Calculated properties

| Crystal | Symmetry | Method | Result |
|---|---|---|---|
| RaF2 | Fm-3m | r²SCAN | shear modulus 22.2 GPa; Young's modulus 59 GPa |
| Tb2CoGe2 | C2/m, #12 | r²SCAN | electrons per atom (filled shells, Ge 4p) 3.0; band centre from the Fermi level (filled shells, Ge 4p) -2.73 eV |